Computed values

r²SCAN gives GaIn4Ni3 (space group R-3m) a volume of 17.4 Å³/atom.
r2SCAN+rVV10 gives MgBa2Ge2 (space group P4/mbm) a volume of 30.6 Å³/atom.